First-principles data

According to PET-OMAD-S (machine-learned potential), Ti4CdSiC2 in P-6m2 (on the lattice of Ti4InSiC2) has a C44 of 66.89 GPa, a VRH Poisson's ratio of 0.254, a longitudinal sound velocity vl (polycrystalline) of 6.572 km/s, a shear sound speed (polycrystalline) of 3.776 km/s and an elastic-constant Debye temperature TD of 522.9 K.
At the PET-OMat-S (machine-learned potential) level, Ni2RuW in P4/mmm shows a C44 of 149.2 GPa, a VRH Poisson's ratio of 0.309, a longitudinal sound velocity vl (polycrystalline) of 5.477 km/s, a shear sound speed (polycrystalline) of 2.878 km/s and an elastic-constant Debye temperature TD of 409.9 K.
According to SevenNet-0 (machine-learned potential), Co2PdSi2 in P4/mbm has a C44 of 64.20 GPa, a VRH Poisson's ratio of 0.367, a longitudinal sound velocity vl (polycrystalline) of 5.952 km/s, a shear sound speed (polycrystalline) of 2.725 km/s and an elastic-constant Debye temperature TD of 400.1 K.
At the EAM (force field) level, Cu2MoTi3 in P-3m1 shows a C44 of 33.23 GPa, a VRH Poisson's ratio of 0.332, a longitudinal sound velocity vl (polycrystalline) of 5.117 km/s, a shear sound speed (polycrystalline) of 2.567 km/s and an elastic-constant Debye temperature TD of 342.6 K.
At the PET-OMat-S (machine-learned potential) level, ordered Fe2In0.5Ga0.5 in P-3m1 ((1+1) SL) shows a C44 of 52.64 GPa, a VRH Poisson's ratio of 0.322, a longitudinal sound velocity vl (polycrystalline) of 4.864 km/s, a shear sound speed (polycrystalline) of 2.494 km/s and an elastic-constant Debye temperature TD of 347.6 K.
At the EAM (force field) level, Mo4NiW in P3m1 shows a C44 of 43.96 GPa, a VRH Poisson's ratio of 0.334, a longitudinal sound velocity vl (polycrystalline) of 4.226 km/s, a shear sound speed (polycrystalline) of 2.111 km/s and an elastic-constant Debye temperature TD of 276.9 K.
According to PET-OMAD-S (machine-learned potential), CdPb3S4 in R-3m has a C44 of 34.56 GPa, a VRH Poisson's ratio of 0.325, a longitudinal sound velocity vl (polycrystalline) of 3.497 km/s, a shear sound speed (polycrystalline) of 1.779 km/s and an elastic-constant Debye temperature TD of 205.5 K.
According to PET-MAD-S 1.6 (machine-learned potential), LiCaZnF6 in P312 has a C44 of 47.19 GPa, a VRH Poisson's ratio of 0.280, a longitudinal sound velocity vl (polycrystalline) of 5.700 km/s, a shear sound speed (polycrystalline) of 3.151 km/s and an elastic-constant Debye temperature TD of 453.7 K.
According to PBEsol, SrY4Rh5 in P4/mmm has a C44 of 34.19 GPa, a VRH Poisson's ratio of 0.355, a longitudinal sound velocity vl (polycrystalline) of 4.268 km/s, a shear sound speed (polycrystalline) of 2.024 km/s and an elastic-constant Debye temperature TD of 249.9 K.
At the MACE-MPA-0 (machine-learned potential) level, Co5FeLi2 in I4/mmm shows a C44 of 86.34 GPa, a VRH Poisson's ratio of 0.306, a longitudinal sound velocity vl (polycrystalline) of 4.736 km/s, a shear sound speed (polycrystalline) of 2.503 km/s and an elastic-constant Debye temperature TD of 367.8 K.
At the MACE-MPA-0 (machine-learned potential) level, AgCsO in I4/mmm shows a C44 of 2.11 GPa, a VRH Poisson's ratio of 0.386, a longitudinal sound velocity vl (polycrystalline) of 2.386 km/s, a shear sound speed (polycrystalline) of 1.029 km/s and an elastic-constant Debye temperature TD of 113.8 K.
According to PET-OMat-S (machine-learned potential), Ag2GeHgS4 in I-42m has a C44 of 21.95 GPa, a highest Γ-point phonon frequency of the simulation cell of 342.3 cm⁻¹, a VRH Poisson's ratio of 0.357, a longitudinal sound velocity vl (polycrystalline) of 3.713 km/s, a shear sound speed (polycrystalline) of 1.749 km/s and an elastic-constant Debye temperature TD of 203.7 K.
At the PET-OMat-S (machine-learned potential) level, Al3BInSb5 in R3m shows a C44 of 23.07 GPa, a VRH Poisson's ratio of 0.286, a Vickers hardness (empirical model) of 3.785 GPa, a longitudinal sound velocity vl (polycrystalline) of 4.236 km/s, a shear sound speed (polycrystalline) of 2.319 km/s and an elastic-constant Debye temperature TD of 250.4 K.
According to PET-OMat-S (machine-learned potential), CoPdAu2In in P3m1 (remark: not the ground state) has a C44 of 25.38 GPa, a VRH Poisson's ratio of 0.413, a longitudinal sound velocity vl (polycrystalline) of 3.317 km/s, a shear sound speed (polycrystalline) of 1.276 km/s and an elastic-constant Debye temperature TD of 162.6 K.
At the MACE-MPA-0 (machine-learned potential) level, Pd3PtSr2 in R-3m shows a C44 of 34.43 GPa, a VRH Poisson's ratio of 0.287, a longitudinal sound velocity vl (polycrystalline) of 3.696 km/s, a shear sound speed (polycrystalline) of 2.019 km/s and an elastic-constant Debye temperature TD of 243.9 K.
At the PBEsol level, In5Al2As5Sb2 in R3m shows a C44 of 23.14 GPa, a VRH Poisson's ratio of 0.295, a Vickers hardness (empirical model) of 3.901 GPa, a longitudinal sound velocity vl (polycrystalline) of 4.131 km/s, a shear sound speed (polycrystalline) of 2.227 km/s and an elastic-constant Debye temperature TD of 242.7 K.
According to SevenNet-0 (machine-learned potential), PbSe4Zn2 in I-42m (using the Zn2SnSe4 cell parameters) has a C44 of 10.63 GPa, a VRH Poisson's ratio of 0.373, a longitudinal sound velocity vl (polycrystalline) of 2.808 km/s, a shear sound speed (polycrystalline) of 1.263 km/s and an elastic-constant Debye temperature TD of 141.9 K.
According to PBEsol, BaFeO6Se in P312 has a C44 of 38.56 GPa, a largest on-site spin moment of 1.669 Bohr magnetons, a VRH Poisson's ratio of 0.310, a longitudinal sound velocity vl (polycrystalline) of 5.851 km/s, a shear sound speed (polycrystalline) of 3.069 km/s and an elastic-constant Debye temperature TD of 430.6 K.
At the PBEsol level, Ag2HgS4Sn in I-42m shows a C44 of 22.17 GPa, a VRH Poisson's ratio of 0.386, a longitudinal sound velocity vl (polycrystalline) of 3.783 km/s, a shear sound speed (polycrystalline) of 1.633 km/s and an elastic-constant Debye temperature TD of 190.6 K.
At the PET-OMAD-S (machine-learned potential) level, InSbSn in P63mc shows a C44 of 29.12 GPa, a VRH Poisson's ratio of 0.315, a longitudinal sound velocity vl (polycrystalline) of 2.881 km/s, a shear sound speed (polycrystalline) of 1.497 km/s and an elastic-constant Debye temperature TD of 162.4 K.
At the PET-OMat-S (machine-learned potential) level, RuAl4Ni5 in P3m1 shows a C44 of 16.70 GPa, a VRH Poisson's ratio of 0.381, a longitudinal sound velocity vl (polycrystalline) of 5.212 km/s, a shear sound speed (polycrystalline) of 2.284 km/s and an elastic-constant Debye temperature TD of 326.5 K.
At the SevenNet-l3i5 (machine-learned potential) level, Mg2ZrTiPt4Bi4 in I-4 shows a C44 of 21.36 GPa, a VRH Poisson's ratio of 0.398, a longitudinal sound velocity vl (polycrystalline) of 3.361 km/s, a shear sound speed (polycrystalline) of 1.381 km/s and an elastic-constant Debye temperature TD of 163.8 K.
According to PBEsol, S2SnZn in P-3m1 has a C44 of 30.76 GPa, a VRH Poisson's ratio of 0.322, a longitudinal sound velocity vl (polycrystalline) of 4.617 km/s, a shear sound speed (polycrystalline) of 2.365 km/s and an elastic-constant Debye temperature TD of 292.0 K.
At the PET-OMAD-S (machine-learned potential) level, CsNaTe in P-6m2 shows a C44 of 5.23 GPa, a VRH Poisson's ratio of 0.287, a longitudinal sound velocity vl (polycrystalline) of 2.454 km/s, a shear sound speed (polycrystalline) of 1.340 km/s and an elastic-constant Debye temperature TD of 128.6 K.
According to HSE06, Ir7Co in Fm-3m has a C44 of 267.7 GPa, a largest on-site spin moment of 2.428 Bohr magnetons, a VRH Poisson's ratio of 0.238, a longitudinal sound velocity vl (polycrystalline) of 5.548 km/s, a shear sound speed (polycrystalline) of 3.252 km/s and an elastic-constant Debye temperature TD of 446.9 K.
According to PET-OMat-S (machine-learned potential), NbPd4 in I4/m has a C44 of 95.00 GPa, a VRH Poisson's ratio of 0.346, a longitudinal sound velocity vl (polycrystalline) of 4.956 km/s, a shear sound speed (polycrystalline) of 2.406 km/s and an elastic-constant Debye temperature TD of 321.9 K.
According to MACE-MPA-0 (machine-learned potential), Co3Cu4 in R3 has a C44 of 59.54 GPa, a highest Γ-point phonon frequency of the simulation cell of 226.0 cm⁻¹, a VRH Poisson's ratio of 0.305, a longitudinal sound velocity vl (polycrystalline) of 5.214 km/s, a shear sound speed (polycrystalline) of 2.760 km/s and an elastic-constant Debye temperature TD of 406.9 K.
According to r2SCAN, Ca2ClH3 in P-3m1 has a C44 of 32.03 GPa, a VRH Poisson's ratio of 0.234, a longitudinal sound velocity vl (polycrystalline) of 6.176 km/s, a shear sound speed (polycrystalline) of 3.641 km/s and an elastic-constant Debye temperature TD of 498.2 K.